DFT results

In experiments on SiP (Cmc21) at ambient pressure, the density is 2.4 g/cm³ (powder). According to r²SCAN+D3(BJ), SiP [R3m] (at 2 GPa) has a lattice constant a of 3.483 Å, a lattice constant c of 21.98 Å, a density of 2.549 g/cm³, a mean distance to the nearest neighbour of 2.243 Å, a shortest distance from P to its first shell of neighbours of 2.242 Å and a longest distance from P to its first shell of neighbours of 2.243 Å.
At the r²SCAN+rVV10 level, a graphite contact to MoSSe monolayer (S side down) shows a unrelaxed work of separation of 0.325 J/m², a spacing of 3.49 Å, a work function of the contact of 4.26 eV and a change of vacuum level on adding the sheet of -0.371 eV.
According to r²SCAN+rVV10, ordered In0.875Al0.125As [F-43m] has a distance to the next valence band of 0.00 eV.
At the PET-OMAD-S (machine-learned potential) level, Ge2Mg2PSb3 [C2] shows a volume of 28 Å³/atom.
At the DFT (r2SCAN) level, Al9Y3Zn2 [Immm] shows a states at the Fermi level per eV per atom of its element (Y 4d) of 0.47, a states at the Fermi level per eV per atom of its element (Zn 3d) of 0.013 and a states at the Fermi level per eV per atom of its element (Al 3p) of 0.18.
According to r²SCAN with HSE06 band edges, a vacancy on the O sublattice in Ba2O5W [Pnma] (Wyck. 4a, frac. coords. 0 0 0, most defect-favoring growth limit) (remark: further charges may be stable) has a formation energy with Fermi level in mid gap of -1.67 eV.
At the HSE06 + spin-orbit coupling level, the MgSe0.1875Te0.8125/In0.3125Al0.6875Sb interface (substrate: MgSe0.1875Te0.8125(110)) shows a hole barrier from the first layer into the second of -1.493 eV, a computed first layer's gap of 2.877 eV and a computed second layer's gap of 1.146 eV.
According to DFT (r2SCAN), CaSr2Zn [I4/mmm] has a field gradient Vzz (Ca) of 0.20 ×10²¹ V/m², a field gradient's asymmetry (Ca) of 0.00, a quadrupole coupling size (Ca) of 0.193 MHz, a highest NQR line (Ca) of 0.041 MHz, a field gradient Vzz (Zn) of 0.46 ×10²¹ V/m² and a field gradient's asymmetry (Zn) of 0.00.
Experiment gives unstrained CdS (P63mc) a band gap of 2.4 eV (bulk). At the DFT-LDA level, wurtzite CdS [P63mc] (-1.5% uniaxial strain along [1-100]) shows a computed smallest direct gap of 1.195 eV.
According to r²SCAN+rVV10, LaTe3Ti [C2/m] has a plasma frequency of 0.98 eV, a rms Fermi velocity of 2.19 ×10⁵ m/s, a resistivity times mean free path of 122 ×10⁻¹⁶ Ω m², a lowest plasma frequency of 0.60 eV, a highest plasma frequency of 1.33 eV and a resistivity times mean free path along best axis of 70.9 ×10⁻¹⁶ Ω m².
At the r²SCAN+rVV10 level, AsMnRb [P4/nmm] shows a bulk modulus of 28 GPa.
According to DFT (r2SCAN), O4TeZn [Pbcn] has a mean Bader basin volume (Zn) of 8.9 Å³, a mean Bader basin volume (Te) of 8.7 Å³ and a mean Bader basin volume (O) of 12.4 Å³.
At the DFT (r2SCAN) level, the (150) surface of Al3Ca2Pt4 [Cmce] shows a surface energy of 1.3 J/m2.
According to r²SCAN+rVV10, LuCo3 [R-3m] has a spin moment of Lu of 0.24 μB and a spin moment of Co of 1.84 μB.
At the DFT (r2SCAN) level, Cu2Al3 [P-3m1] shows a permittivity at 633 nm (ε1) of 0.59 and a permittivity at 633 nm (ε2) of 26.
According to Stillinger-Weber (force field), Cd5HgS3Se3 [P3m1] has a lowest optical phonon at the zone centre (negative if imaginary) of 34.63 cm⁻¹.
According to DFT (r2SCAN), K2Mo2O11Se2 [Pnma] has a field gradient Vzz (Mo) of -5.20 ×10²¹ V/m², a field gradient's asymmetry (Mo) of 0.75, a quadrupole coupling size (Mo) of 2.76 MHz, a highest NQR line (Mo) of 0.763 MHz, a field gradient Vzz (Se) of -35.8 ×10²¹ V/m² and a field gradient's asymmetry (Se) of 0.21.
At the r²SCAN+rVV10 level, orthorhombic strontium pyrotantalate (010) on an orthorhombic dicalcium silicate (100) substrate shows a work of separation of 1.12 J/m², a shortest distance across of 2.35 Å and an interface dipole of 1.02 eV.
At the DFT (r2SCAN) level, ramanite-(Rb) (RbB5O6(OH)4·2H2O) shows a powder d of 0.05 pm/V, a largest d with pump and harmonic polarised alike of 0.12 pm/V and a Miller ratio of 0.033 pm/V.
At the DFT (r2SCAN) level, Au4Ge3Sr2Zn [P-4m2] shows a resistivity times mean free path along worst axis of 22.6 ×10⁻¹⁶ Ω m².
According to DFT (r2SCAN), Ba2BiGa11O20 [Cm] has a hole mass (at 23° from the normal to the ab plane) of 11 m_e, a hole mass (along b) of 13 m_e and a hole mass (at 8° from [10−1]) of 18 m_e.
According to the study of a defect in DD-RSH-CAM (with r²SCAN's lattice and size correction), a substitutional Nb impurity at the Si site in tetragonal S2Si [I-42d] has a defect's donor level by DD-RSH-CAM, below the conduction-band bottom of 3.21 eV, a defect's acceptor level by DD-RSH-CAM, above the valence-band top of 3.24 eV and a defect's deepest level by DD-RSH-CAM, from the nearer band edge of 1.78 eV.
At the DD-RSH-CAM level, a substitutional Si impurity at the vanadium site in O5TaV [P2_1/c] (4e site (0.15, 0.74, 0.56)) (remark: further charges may be stable) shows a transition level above valence band (0/-1) of 1.96 eV and a transition level below conduction band (0/-1) of 3.17 eV.
At the PBEsol+SOC level, Cl6Fr2GaTl [Fm-3m] (keeping the Fr2TlInCl6 lattice) shows a lowest optical phonon at the zone centre (negative if imaginary) of 20.93 cm⁻¹.
According to the study of a defect (r²SCAN+rVV10, against HSE06's band edges), interstitial Ag in AgInMg2Se4 [Cm] has a defect's formation energy in mid-gap, under the growth that favours it of 0.64 eV and an interstitial's formation energy in mid-gap, from its element of 0.64 eV.
At the DFT (r2SCAN) level, MgInGa [F-43m] shows an elastic constant (C11) of 83.2 GPa, an elastic constant (C12) of 35.2 GPa and an elastic constant (C44) of 29.4 GPa.
At the r²SCAN with HSE06 band edges level, interstitial Au in beta-Si3N4 [P63/m] (in the growth that favours it most) shows a formation energy with Fermi level at valence band top (charge +2) of 1.74 eV, a formation energy with Fermi level at valence band top (charge +1) of 1.64 eV, a formation energy with Fermi level at valence band top (charge 0) of 4.82 eV and a formation energy with Fermi level at valence band top (charge -1) of 8.21 eV.
According to DFT (r2SCAN), non-crystalline Al–Si–La–O (22.1 at.% Al, 12.7 at.% Si, 2.6 at.% La and 62.5 at.% O) (remark: a learned potential made the glass) has a computed gap with tail states of 4.411 eV.
At the hybrid DFT (HSE06) level, the (100) surface of tetragonal F2HK (a half layer of KH termination above F, from the bulk band edges) shows a surface electron affinity of -0.5 eV.
At the DFT (r2SCAN) level, CrTa3 [P4/mmm] ((100) plane strained biaxially by -2%) shows a volume of 16 Å³/atom.
According to r²SCAN+rVV10, C8H16N2O8S2 [P2_1/c] has an energy above hull of 153 meV/atom, a cohesive energy of 4.41 eV/atom and a density of 1.65 g/cm³.
At the r²SCAN+rVV10 level, Co2Se3Ti [P2_1/m] shows a log moment slope with log volume of 0.41 and a hydrostatic bulk modulus of 29.1 GPa.